- hexagonal K$_{3}$Bi [P6$_{3}$/mmc]: GGA-PBE total spin moment 0.00 μB per formula unit
- MgV$_{2}$Te$_{4}$ [C2/m]: GGA-PBEsol (remark: another spin order may be lower) total spin moment 4.00 μB per formula unit
- Fe$_{2}$Ga [P2$_{1}$/m]: GGA-PBEsol (remark: doubtful: it relaxed to a cell whose proportions differ from the given one's by over 8%; another spin order may be lower) total spin moment 4.29 μB per formula unit
- Zr$_{3}$AlN [Cmcm]: r²SCAN total spin moment 0.00 μB per formula unit
- L12 Ni$_{3}$Fe: GGA-PBEsol total spin moment 4.77 μB per formula unit
- Li8P2Se [Immm]: HSE06 total spin moment 0.00 μB per formula unit
- MAX-phase Mn$_{2}$GaC: LDA (remark: other calculations of this phase find no net moment) total spin moment 2.69 μB per formula unit
- ZrMo$_{2}$N [P4/nmm]: r²SCAN total spin moment 0.00 μB per formula unit
- Zn2AuGaTe4 [I-42m]: r2SCAN+rVV10 total spin moment 0.00 μB per formula unit
- Ba$_{4}$Bi$_{2}$Te [I$\bar{4}$2d]: r2SCAN+rVV10 total spin moment 0.00 μB per formula unit
- GaAlBr$_{4}$ [Pnna]: r2SCAN+D4 total spin moment 0.00 μB per formula unit
- VSBr [Pmmn]: r2SCAN+rVV10 total spin moment 2.00 μB per formula unit
- Zr$_{2}$AsN$_{2}$ [P$\bar{3}$m1]: r²SCAN total spin moment 0.00 μB per formula unit
- CoAg$_{2}$Cu$_{3}$ [P3m1]: r²SCAN (remark: another spin order may be lower) total spin moment 1.92 μB per formula unit
- AuCo₂Te₄ [C2/m]: r2SCAN+rVV10 total spin moment 0.00 μB per formula unit
- NaLiC12 [Immm]: r²SCAN total spin moment 0.00 μB per formula unit